crystal	space group	functional	result
Al$_2$Mo	#139	r²SCAN	conventional cell volume 90.98 Å³; number of formula units Z 2
tetragonal lead(II) titanate	#99	PBE	conventional cell volume 69.96 Å³; number of formula units Z 1
B$_4$Ca$_2$Rh$_3$Ru$_3$	#191	PBEsol	unit cell volume (12 atoms) 154.1 Å³
B$_2$HfO$_6$Pb	#148	LDA	cell volume (hexagonal axes, Z = 3) 352.4 Å³; volume per atom 11.75 Å³
Al$_4$RhRu	#65	PBEsol	unit-cell volume 165.8 Å³; number of formula units Z 2
AsGa$_4$NP$_2$	#6	GFN1-xTB (tight binding)	unit cell volume (8 atoms) 161.4 Å³
NaCl-type yttrium monoarsenide	-	PBE	volume of the conventional unit cell 197.6 Å³; number of formula units Z 4; volume per atom 24.70 Å³
rock salt scandium monoantimonide	-	r²SCAN	volume of the unit cell (8 atoms) 203.6 Å³; volume per atom 25.45 Å³
Co$_7$Pd$_6$Pt	#123	MACE-MPA-0 (machine-learned potential)	unit cell volume 188.0 Å³; number of atoms in the cell 14
C54 titanium disilicide	-	LDA	unit cell volume 324.0 Å³; number of formula units Z 8
CoIr	#166	PBEsol	volume of the unit cell (hexagonal axes) 74.46 Å³; number of atoms in the cell 6
HfPtS$_4$	#10	PET-MAD-S 1.6+D3(BJ) (machine-learned potential)	volume of the conventional unit cell 123.1 Å³; number of atoms in the cell 6; volume per atom 20.52 Å³
N$_4$VW$_3$	#38	PET-OMAD-S (machine-learned potential)	unit-cell volume 155.2 Å³; number of atoms in the cell 16; volume per atom 9.699 Å³
Al$_2$BiSb	#115	PET-MAD-S 1.6 (machine-learned potential)	unit cell volume 123.6 Å³; number of atoms in the cell 4
AlAsSeZn	#25	HSE06	cell volume (4 atoms) 92.32 Å³
CdSSeSn	#6	rev-vdW-DF2	cell volume (Z = 2) 193.7 Å³